Simulation summary

Crystal	Space group	Case	Method	Remark	Result
hexagonal La2O3	P-3m1	defect pair of a Hf atom occupying a La lattice site and H at an interstitial site	HSE	-	metastable ε(1+/0) − E_v 1.39 eV; metastable E_c − ε(1+/0) 3.92 eV
La2Pd4AuAs3	P-4m2	-	r²SCAN	-	E_f -0.91 eV atom⁻¹
F-43m SiGe(110) on Pmc21 InGaN2(100) [wurtzite (11-20)]	-	-	r²SCAN+rVV10 with HSE06 band edges	-	hole barrier from SiGe into InGaN2 1.35 eV; electron barrier from InGaN2 into SiGe 0.76 eV
TiFe2Co2Au	Imm2	-	r²SCAN	doubtful	atomic volume 13.1 Å3/atom
BiCu2O4	Fddd	-	r²SCAN	-	spontaneous magnetization 0.13 T
beta-Si3N4	P63/m	N on Si's site	r²SCAN with HSE06 band edges	-	ε(1+/0) − E_v 1.10 eV; E_c − ε(1+/0) 4.67 eV; ε(0/1-) − E_v 2.51 eV; E_c − ε(0/1-) 3.26 eV; ε(1-/2-) − E_v 2.83 eV; E_c − ε(1-/2-) 2.94 eV
Ca2PdAg6	C2/m	-	r²SCAN	-	atomic volume 20.1 Å3/atom
SrLa2Fe2O7	I4mm	-	r²SCAN+U	-	effective mass of electrons 18.00 m_0